a learned potential, quasi-harmonic to first order, at constant pressure, on a structure that the potential relaxed and DFT didn't predicts that Li₃Cu₂SbO₆ [C2/c] has a heat capacity at constant pressure at 300 K by a learned potential of 235 J/(mol K).
PET-OMat, quasi-harmonic to first order, at constant pressure (on a structure that the potential relaxed and DFT didn't) gives DyMgPb [I4/mmm] a heat capacity at constant pressure at 300 K by a learned potential of 73.8 J/(mol K).